DFT results

formula; space group; case; functional; mask's best-focus shift between two pitches [nm]; contrast for dense lines and spaces on the mask [%]
BaMgSi; No. 129; gap: HSE06; Meep, on r2SCAN; 16.9; 93.7